DFT results

| Formula | Symmetry | System | Theory | Result |
|---|---|---|---|---|
| CuScSb₂S₅ | Cmc2₁, no. 36 | substitutional fluorine impurity at the sulfur site, site 4a at 0 0.15 0.43, in the growth that favours it most | r2SCAN+rVV10 with HSE06 band edges | formation energy E_f of the defect with charge +1 for a Fermi level at the top of the valence band 0.47 eV; formation energy E_f of the defect with charge 0 for a Fermi level at the top of the valence band 1.79 eV; formation energy E_f of the defect with charge -1 for a Fermi level at the top of the valence band 2.76 eV |
| C₁₀H₂F₄O₂S | P1̄, no. 2 | - | r2SCAN+rVV10 shifted to the HSE06 gap | long-wavelength refractive index 1.80; high-frequency dielectric constant 3.23; refractive index at a wavelength of 589 nm 1.85; long-wavelength birefringence 0.534; birefringence at a wavelength of 589 nm 0.598; Abbe number 22 |
| CsNaSiS3 | P-1 | - | r2SCAN+rVV10 | electron effective mass for density of states calculations 3.2 m_e; conduction-band effective DOS at 300 K 1.4e+20 cm^-3; ΔE to next CB 0.44 eV; hole effective mass 3.5 m_e; valence band DOS mass 6.5 m_e; effective DOS N_v (T = 300 K) 4.2e+20 cm^-3 |
| ordered HgGeAs₀.₅P₁.₅ | C2, no. 5 | p-type transport | HSE06 with spin–orbit coupling | peak thermoelectric power factor per relaxation time at 300 K for a thermopower magnitude of 100 μV/K or more 5.6 ×10¹⁰ W/(m K² s); peak thermoelectric power factor per relaxation time at 600 K for a thermopower magnitude of 100 μV/K or more 26 ×10¹⁰ W/(m K² s) |